Simulation summary

amorphous La51Zr42Ge7 oxide | r²SCAN+rVV10 (remark: a learned potential made the glass) | optical dielectric constant 4.25 | total static dielectric constant 24.1
amorphous 62.4SnO2-30.1GeO2-7.5In2O3 (mol%) | r²SCAN+rVV10 (remark: a learned potential made the glass) | optical dielectric constant 3.98 | total static dielectric constant 14.2
amorphous 56.5HfO2-30.5ZrO2-7.3Al2O3-5.6Nb2O5 (mol%) | r²SCAN+rVV10 (remark: a learned potential made the glass) | optical dielectric constant 4.35 | total static dielectric constant 19.2